Calculated properties

ZrCuSn [#62] by DFT (PBEsol) -> formation energy -0.46 eV per atom